DFT results

crystal; symmetry; method; remark; magnetic moment [μB per formula unit]
triclinic Ag2NiMo2O8; P-1; PBE+U; another spin order may be lower; 2.00
CsCr3As3; P21/m; r²SCAN; -; 2.39
Cs3Cl4; P4/mmm; GGA-PBE; -; 0.00
trigonal TiNb2MoC4; P3m1; r²SCAN; -; 0.00